MgHg₂ZnS₄ in I4̄ / r2SCAN+rVV10 / unit cell volume 368.8 Å³ / number of formula units Z 2
KCuSc2S4 in Cmcm / hybrid DFT (HSE06) / unit cell volume 649.3 Å³ / number of atoms in the cell 32
Sc4TiN5 in R-3m / r2SCAN+rVV10 / unit cell volume (hexagonal axes) 325.5 Å³ / number of formula units Z 3
Ta₂MoS₆ in P6₃/m / r2SCAN+rVV10 / unit-cell volume (18 atoms) 340.2 Å³
YCuSnSe3 in Ama2 / DFT (r2SCAN) / cell volume V 591.5 Å³ / number of formula units Z 4
KCo₄Se₄ in I4/mmm / DFT (r2SCAN) / volume of the unit cell 374.4 Å³ / number of formula units Z 2
Li₂PdAu in Fm3̄m / DFT (r2SCAN) / volume of the conventional unit cell 217.9 Å³ / number of formula units Z 4
FeNi₁₂Ga₂Sb in I4/mmm / DFT (r2SCAN) / cell volume 364.8 Å³ / number of atoms in the cell 32 / volume per atom 11.40 Å³